Calculated properties

Ca5MgSe6 [P-62m] by MS1 => conventional cell volume (12 atoms) 377.3 Å³, volume per atom 31.44 Å³
Bi2PdLa [P4/nmm] by DFT (r2SCAN) => cell volume V 221.1 Å³, number of formula units Z 2
NpCs2Cl6 [Fm-3m] by PBEsol+U => unit cell volume 1176 Å³, number of formula units Z 4
YIr4Ga6 [I-42m] by DFT-PBEsol => volume of the unit cell (22 atoms) 389.3 Å³